DFT results

ScPaTe4 in C2/m / r²SCAN + spin-orbit coupling / r2SCAN gap with the coupling 0.61 eV
AgInTiS3 in Cmcm / r²SCAN + spin-orbit coupling / r2SCAN gap with the coupling 0.07 eV